Formula & Space group & Method & Result \\
\hline
Bi2Te2S & R-3m & PET-OMAD-S+D3(BJ) (machine-learned potential) & unit-cell volume (hexagonal axes, Z = 3) 431.4 Å³; volume per atom 28.76 Å³ \\
orthorhombic PrPdGa & #62 & r2SCAN meta-GGA & cell volume V (12 atoms) 254.8 Å³; volume per atom 21.23 Å³ \\